First-principles data

crystal  space group  case  functional  remark  result
B2 Ti1 V1  Pmc2<sub>1</sub>, orthorhombic  superlattice with a 1 + 1 repeat  LAK  doubtful: it includes the strain energy of another functional's geometry  heat of formation -0.88 eV/atom
Be2 F6 Li1 Na1  C2/c, monoclinic  -  DFT-HSE06  -  calculated minimum direct energy gap 10.01 eV; calculated band gap including spin-orbit coupling 9.98 eV
Ca3Pd8Pt  R-3m  -  DFT-r2SCAN  -  bulk modulus 122 GPa
Co1 Ni1 Sr1  Imma, orthorhombic  -  DFT-r2SCAN  -  Sr atomic magnetic moment μ(Sr) -0.10 Bohr magnetons; Ni atomic magnetic moment μ(Ni) 0.33 Bohr magnetons; Co atomic magnetic moment μ(Co) 1.81 Bohr magnetons
LaSF (001) grown on HgI<sub>2</sub> (001)  -  -  r2SCAN+rVV10  -  interface separation energy 0.218 J m-2; shortest interatomic distance across the interface 3.54 angstrom; interfacial dipole energy 0.367 eV
As2 Ni7 Pd2  P-1, triclinic  -  DFT-r2SCAN  -  Ni 3d partial density of states at the Fermi level per eV per Ni atom 0.80; Pd 4d partial density of states at the Fermi level per eV per Pd atom 0.41; As 4s partial density of states at the Fermi level per eV per As atom 0.061; As 4p partial density of states at the Fermi level per eV per As atom 0.26
Au1 Ga3 Hf3  C2/m, monoclinic  -  DFT-r2SCAN  -  worst-axis resistivity scaling figure of merit ρ<sub>0</sub> × λ 24.2 ×10⁻¹⁶ Ω m²
Ca4 Te5 Y1  I4/mmm, tetragonal  -  r2SCAN+rVV10  -  free-carrier plasma frequency 2.31 eV; v<sub>F</sub>,rms 5.82 ×10⁵ m/s; ρλ 56.3 ×10⁻¹⁶ Ω m²; minimum plasma frequency 0.78 eV; maximum Drude plasma frequency 2.77 eV; ρλ along the most favorable axis 39.7 ×10⁻¹⁶ Ω m²